r²SCAN predicts that zinc-blende CdS (F-43m) has an E_hull of 0.0 meV atom⁻¹, a cohesion energy of 2.82 eV/atom and a density of 4.72 g/cm3. When it is measured, the density is 4.82 g/cm³ (cubic). When CdS (P63mc) is measured, the cohesive energy is 128 kcal/mol.
r2SCAN+U+rVV10 predicts that trigonal NaMnPuBr6 (P-31c) has an E_hull of 29 meV atom⁻¹, a density of 4.82 g/cm3 and a SOC-corrected formation energy of -1.638 eV/atom.